Calculated properties

CoIn2SnO6 in R3 / DFT-HSE06 / theoretical bandgap energy 2.15 eV
orthorhombic gallium ferrite / r2SCAN+U / modulus of rigidity 77 GPa / modulus of elasticity 203 GPa